{"formula": "hexagonal Li2SeS", "sg": "No. 186", "xc": "WC", "remark": "doubtful: it includes the strain energy of another functional's geometry", "energy of mixing ΔE_mix (reference states: LiS and LiSe, both in space group P63/mmc) [meV atom⁻¹]": 12.98}